1. Cu2ZnGeTe4 in I-42m, dilute B solute on Ge's site: r2SCAN+rVV10 enthalpy of solution at saturation 0.91 eV, solute relaxation volume -26.2 Å³ per solute atom
2. Hf2Al in I4/mcm: r²SCAN λ_dip (reflectance) 630 nm, dip reflectance 44 %
3. NbFe2Rh3 in P-4m2: r²SCAN (remark: the magnetic order is undecided) total magnetic moment per atom 0.97 Bohr magnetons per atom
4. non-crystalline Si2N2O, Br_O, average over sites: HSE06 (remark: this method failed its lab check in oxides; a learned potential made the glass) U_eff (q = 0) -0.45 eV